Simulation summary

formula & symmetry & case & functional & result \\
\hline
Sr5CaZn6 & C2/m & La substituting for Sr (site 3 of 3), 1 in 15 & DFT-r2SCAN & DOS near E_F (about ±0.4 eV) 0.675 states/eV per atom \\
Na7Co2O6 & Cc & - & r2SCAN+U & E_form -1.45 eV/atom \\
CaP & P-62m & germanium replacing phosphorus, 4h site at (1/3, 2/3, 0.2) & r2SCAN with HSE06 band edges & emission bandwidth at room temperature for hole capture by a center of charge -1 0.27 eV \\
LaOBr & P4/nmm & electrons & r2SCAN+SOC & peak thermoelectric power factor per relaxation time at room temperature 4.0 ×10¹⁰ W/(m K² s); peak thermoelectric power factor per relaxation time at 600 K 10 ×10¹⁰ W/(m K² s); peak thermoelectric power factor per relaxation time at 900 K 15 ×10¹⁰ W/(m K² s) \\